formula  space group  case  theory  remark  result
AlB2-type HfB2  P6/mmm  (10-11) surface, 14.9 Å film  DFT-HSE06  doubtful: it includes the strain energy of another functional's geometry  E_surf 3.2 J/m²
CuPt2TiLa  I-4m2, no. 119  -  DFT-r2SCAN  -  zz component of the La electric-field-gradient tensor in its principal axis system 7.04 ×10²¹ V/m²; EFG asymmetry parameter η at the La site 0.00; abs(CQ) for La 35.1 MHz; highest nuclear quadrupole resonance frequency of lanthanum 7.51 MHz; zz component of the Ti electric-field-gradient tensor in its principal axis system -0.01 ×10²¹ V/m²; zz component of the Cu electric-field-gradient tensor in its principal axis system -2.58 ×10²¹ V/m²
Sr6Co5O15  C2  -  DFT-HSE06  -  calculated smallest direct gap 2.44 eV
Ni3Si (trinickel silicide)  Pm-3m, no. 221  -  r²SCAN-L  -  volume 11 A^3/atom